Calculated properties

When PdPtIn2 (Cmcm, No. 63) is calculated with DFT (r2SCAN), the unit cell volume is 294.6 Å³, the number of formula units Z is 4 and the volume per atom is 18.41 Å³. We ran DFT (r2SCAN) on Pd12Pt3Au (P4/mmm, No. 123) and found that its volume of the conventional unit cell is 242.6 Å³ and its number of formula units Z is 1. We ran MACE-MPA-0 (machine-learned potential) on Ag2Zn2TeO6 (C2/m, No. 12) and found that its volume of the unit cell is 327.0 Å³ and its number of atoms in the cell is 22. When Ag2SnP2 (P-3m1) is calculated with PET-MAD-S 1.6 (machine-learned potential), the unit cell volume is 98.03 Å³, the number of formula units Z is 1 and the volume per atom is 19.61 Å³. We ran DFT (r2SCAN) on GaAm3O6 (Cmc21) and found that its volume of the conventional unit cell is 583.2 Å³ and its number of atoms in the cell is 40. When Ir3CuN (Pm-3m, No. 221) is calculated with vdW-DF-C09, the unit-cell volume is 65.03 Å³, the number of atoms in the cell is 5 and the volume per atom is 13.01 Å³. We ran DFT (r2SCAN) on LaW3O9 (P-3m1, No. 164) and found that its unit cell volume (Z = 1) is 173.9 Å³. When L12 LiAu3 is calculated with DFT (PBE), the cell volume (4 atoms) is 66.97 Å³ and the volume per atom is 16.74 Å³. When BaPb4S5 (Immm, No. 71) is calculated with DFT (PBEsol), the conventional cell volume (Z = 2) is 537.3 Å³. We ran DFT (r2SCAN) on BaAu5 (P6/mmm) and found that its unit-cell volume is 139.6 Å³ and its number of formula units Z is 1. We ran DFT (PBEsol) on ordered PbS0.6Se0.4 (R-3m, No. 166) and found that its volume of the conventional unit cell (hexagonal axes, 30 atoms) is 802.5 Å³. We ran r²SCAN+rVV10 on C10H6Br2O2 (P21/c) and found that its unit cell volume (Z = 4) is 958.4 Å³ and its volume per atom is 11.98 Å³. When Ca2SnS4 (Pbam, No. 55) is calculated with DFT (PBEsol), the conventional cell volume (Z = 2) is 310.8 Å³. We ran SCAN on Sc3ZrRu4 (Im-3m, No. 229) and found that its conventional cell volume (Z = 2) is 262.1 Å³. We ran DFT (PBEsol) on Sr2ZnCd3Al2Si2 (C2, No. 5) and found that its conventional cell volume is 432.3 Å³ and its number of formula units Z is 2. When Ge2BiSb3Te8 (C222, No. 21) is calculated with optB88-vdW, the volume of the conventional unit cell (Z = 2) is 937.4 Å³ and the volume per atom is 33.48 Å³. We ran r²SCAN+D4 on CuHf4Ge4Se12 (R3m) and found that its conventional cell volume (hexagonal axes) is 1531 Å³ and its number of atoms in the cell is 63. When FeCo2O4 spinel is calculated with PET-OMat-S (machine-learned potential), the conventional cell volume is 557.7 Å³ and the number of atoms in the cell is 56. When Ti3MoCo2 (P4/mmm, No. 123) is calculated with r²SCAN+rVV10, the unit-cell volume (6 atoms) is 82.37 Å³ and the volume per atom is 13.73 Å³. When Sn3Ir2Te3 (R-3) is calculated with r²SCAN+rVV10, the cell volume V (hexagonal axes) is 1239 Å³ and the number of atoms in the cell is 48. We ran vdW-DF2 on CdGaPSe (R3m, No. 160) and found that its cell volume (hexagonal axes) is 322.7 Å³, its number of atoms in the cell is 12 and its volume per atom is 26.90 Å³. We ran r²SCAN+rVV10 on Pd5Te3 (R3, No. 146) and found that its cell volume (hexagonal axes) is 2494 Å³ and its number of atoms in the cell is 120. When Ta4AlSi (I422, No. 97) is calculated with DFT (PBEsol), the cell volume (12 atoms) is 195.5 Å³. When C6H11NSe5 (P1) is calculated with r²SCAN+D3(BJ)-ATM, the volume of the conventional unit cell (23 atoms) is 296.0 Å³.